Simulation summary

| compound | symmetry | method | cell length a [Å] | b [Å] | length of lattice vector c [Å] | theoretical density [g/cm³] | mean NN distance [Å] |
|---|---|---|---|---|---|---|---|
| orthorhombic Pb₂CdS₃ | Cmcm | HSE06 | 5.890 | 17.10 | 5.883 | 6.982 | 2.706 |